At the r2SCAN meta-GGA level, a B1 Co3 Fe1 Y1(10-11) slab in P6/mmm (top layer Y, then Fe and, on the other side, top layer Fe, then Co) shows a mean surface energy γ of 2.21 J/m^2 and a mean tensile surface stress τ (in-plane average) of 1.0 N/m. At the r2SCAN meta-GGA level, the (001) surface of Sr2GaTaO6 in I4/m (ending in GaTaO4 over Sr2O2 and, on the other side, ending in Sr2O2 over GaTaO4) shows a mean surface energy γ of 1.33 J/m^2, a filled surface-state level above E_v of 0.86 eV and a mean tensile surface stress τ (in-plane average) of 2.5 N/m.